Within MACE-MPA-0+D3(BJ) (machine-learned potential), AgH$_{2}$OCl (space group Pmma) is found to have a formation energy per atom of -0.9 eV/atom.
Mo$_{2}$NbZrSiGe (space group Pm) (1 + 1 superlattice) was studied in GGA-PBEsol, where its formation energy per atom equals -0.6 eV/atom.